Formula, Symmetry, System, experiment, Functional, Remark, Result
zinc-blende InP, F-43m, P on In's site next to Si on In's site, -, DFT-HSE06, shallow levels aren't counted, q_max (most positive stable charge) 3 e; lowest stable q 1 e
Sr2Sb2O5, Pnma, -, -, DFT-HSE06, -, theoretical electronic band gap 3.09 eV
Rb2NaGdH6, Fm-3m, -, -, DFT-HSE06, -, theoretical minimum vertical gap between the valence and conduction bands 3.87 eV; theoretical SOC-corrected band gap 3.49 eV; theoretical density 3.12 g/cm^3; decomposition energy ΔEd (compound minus competing phases) 107 meV atom⁻¹
zinc-blende CdTe, F-43m, N on Te's site, "CdTe (F-43m): defect level above the valence band 56 meV (for N, shallow acceptor, Te site), defect level above the valence band 57 meV, or 0.057 eV (for N, acceptor, Te site, hole concentration 2.75e17 cm-3, C-V and photoluminescence)", r2SCAN+rVV10 with HSE06 band edges, -, E(0/-) - E_VBM 0.07 eV; E_CBM - E(0/-) 1.50 eV
Sr4ZrTi3O12, Pmmm, p-type conduction, -, HSE06 with spin–orbit coupling, -, thermopower S with 1e+18 carriers/cm³ at 900 K 830 μV K⁻¹; thermopower S with 1e+19 carriers/cm³ at 900 K 632 μV K⁻¹; thermopower S with 1e+20 carriers/cm³ at 900 K 434 μV K⁻¹; thermopower S with 1e+21 carriers/cm³ at 900 K 238 μV K⁻¹
TaWO5, C2/c, "(11-1) surface, ending in half a plane of W over O", -, r2SCAN+U, -, magnetization integrated within the sphere around each topmost W atom 0.71 Bohr magnetons
Sc3Ru2Ga, P4/mmm, -, -, DFT-r2SCAN, -, imaginary part of the interband dielectric function at 0.5 eV 66; imaginary part of the interband dielectric function at 0.75 eV 25; imaginary part of the interband dielectric function at 1 eV 12; imaginary part of the interband dielectric function at 1.25 eV 9.1; imaginary part of the interband dielectric function at 1.5 eV 16; imaginary part of the interband dielectric function at 2 eV 16
Sc2AgAl9, P4/mmm, -, -, DFT-r2SCAN, -, spectral extent of optical hyperbolicity 0.00 eV; mean interband ε″ (800–2500 nm) 50
YSc3Se4, Cmmm, -, -, DFT-r2SCAN, -, unscreened plasma energy of the conduction electrons 5.64 eV; energy of the lowest-lying plasmon 2.57 eV; above-plasmon transparency window width 0.00 eV; quasi-static Q_LSPR (−ε1/ε2) at 633 nm 1.5; solar absorptivity of the opaque material 36 %; T_lum (film thickness 10 nm) 77 %
Gd2RuB6, Pbam, -, -, DFT-r2SCAN, -, mean Bader effective charge QB of Gd 1.60 e; mean Bader effective charge QB of Ru 0.01 e; mean Bader effective charge QB of B -0.54 e
LaFeAsO, P4/nmm, -, -, DFT-r2SCAN, -, minimum La–O interatomic distance 2.37 Å; minimum Fe–As interatomic distance 2.45 Å
SnTaNbS4O2, Cm, -, -, DFT-PBEsol, -, mean atomic volume 19.3 Å³/atom
YTiGe, P4/nmm, -, -, DFT-HSE06, -, lowest Γ-point phonon frequency excluding acoustic modes (imaginary reported as negative) 115.3 cm-1
Ba4SrF10, I4/m, -, -, DFT-r2SCAN, -, absolute value of eQV_zz/h at the strontium nucleus 0.552 MHz; highest-frequency Sr NQR line 0.092 MHz
GaBr2I, P-1, at 8 GPa, -, HSE06+D3, -, lowest Γ-point phonon frequency excluding acoustic modes (imaginary reported as negative) 41.83 cm-1
Na2Zn2O3 (10-2) surface, P2_1/c, terminated by Na over Zn, -, DFT-r2SCAN, -, surface energy 0.60 J/m2
Sc8PdZn2, C2/m, -, -, DFT-r2SCAN, -, 11 component of the elastic stiffness tensor in Voigt notation 102 GPa; 12 component of the elastic stiffness tensor in Voigt notation 51.4 GPa; 13 component of the elastic stiffness tensor in Voigt notation 57.7 GPa; 22 component of the elastic stiffness tensor in Voigt notation 104 GPa; 23 component of the elastic stiffness tensor in Voigt notation 53.9 GPa; 33 component of the elastic stiffness tensor in Voigt notation 104 GPa
PaN, Fm-3m, -, -, DFT-r2SCAN, -, Fermi-level density of states 0.55 per eV per atom
Zr4TiZn, Cmmm, "neutral Zr vacancy (V_Zr) (site 1 of 2), 36-atom cell", -, DFT-PBEsol, -, density of electronic states g(E) within roughly 0.4 eV on either side of the Fermi level 1.303 states/eV per atom
Co3CrO8, Cc, -, -, r2SCAN+U shifted to the HSE06 gap, -, RI at 589 nm (along b) 2.69; refractive index n at 5° from [100] (λ = 589 nm) 2.80; index of refraction at 589 nm almost perpendicular to the ab-plane 3.33
Sn5Te6, R-3m, -, -, DFT-r2SCAN, -, (1/ρ)(dρ/dT) at 300 K 0.34 % per K; 77 K resistivity 25 μΩ cm; electrical resistivity ρ at 300 K of a 8 nm wire oriented along the most favourable of the three axes 130 μΩ cm; current-weighted MFP at 300 K 3.9 nm; Drude relaxation time at 300 K 6.9 fs; electronic thermal conductivity LσT at 300 K (Wiedemann–Franz) 6.7 W/mK
Ba3Sc4O9, R-3, "(01-12) surface, ending in BaO over O, from the bulk band edges", -, DFT-r2SCAN, -, CBM depth below vacuum 0.17 eV
R-3m MgCN2(11-20) on P63mc InN(10-10), -, -, -, r2SCAN+rVV10, -, ideal work of separation 1.08 J/m2; minimum distance across the interface d_min 2.09 Å; interfacial dipole shift -0.265 eV
Pd6GaSb, P4/mmm, -, -, DFT-r2SCAN, "metallic, and in good metals electrons carry most of the heat", K/G 3.03; longitudinal sound velocity 4.69 km s⁻¹; sound velocity vT (shear mode) 2.25 km s⁻¹; average speed of sound 2.53 km s⁻¹; θ_Debye 302 K; glass limit of κ_lat 0.83 W/mK